Calculated properties

With r²SCAN+U, we obtain for BiFeTaO6 [P42nm] a plasma frequency of 0.56 eV, a rms Fermi velocity of 2.00 ×10⁵ m/s, a resistivity times mean free path of 343 ×10⁻¹⁶ Ω m², a lowest plasma frequency of 0.27 eV, a highest plasma frequency of 0.66 eV and a resistivity times mean free path along best axis of 255 ×10⁻¹⁶ Ω m².

Calculations on BaPd2Si [P63/mmc] with DFT-r2SCAN yield a plasma frequency of 5.74 eV, a rms Fermi velocity of 7.45 ×10⁵ m/s, a resistivity times mean free path of 12.2 ×10⁻¹⁶ Ω m², a lowest plasma frequency of 1.24 eV, a highest plasma frequency of 6.98 eV and a resistivity times mean free path along best axis of 8.39 ×10⁻¹⁶ Ω m².

With DFT-r2SCAN, we obtain for Ti2Co2Ga [Immm] a plasma frequency of 3.39 eV, a rms Fermi velocity of 3.19 ×10⁵ m/s, a resistivity times mean free path of 15.4 ×10⁻¹⁶ Ω m², a lowest plasma frequency of 2.71 eV, a highest plasma frequency of 3.98 eV and a resistivity times mean free path along best axis of 12.4 ×10⁻¹⁶ Ω m².

Calculations on Cu8Zn2Ga [C2/m] with DFT-r2SCAN yield a plasma frequency of 8.27 eV, a rms Fermi velocity of 10.8 ×10⁵ m/s, a resistivity times mean free path of 8.04 ×10⁻¹⁶ Ω m², a lowest plasma frequency of 7.94 eV, a highest plasma frequency of 8.50 eV and a resistivity times mean free path along best axis of 7.65 ×10⁻¹⁶ Ω m².